Simulation summary

[r2SCAN with HSE06 band edges] lead zirconium oxide (PbZrO3) (Pbam, No. 55), vacancy on the O sublattice, Wyckoff site 4e at 0, 0, 0.3, growth conditions giving the lowest defect formation energy (remark: further charges may be stable): formation energy with Fermi level in mid gap = 0.96 eV
[r2SCAN with HSE06 band edges] spinel magnesium scandium sulfide, vacancy on the Mg sublattice, in the growth environment that most promotes this defect: formation energy with Fermi level in mid gap = 1.11 eV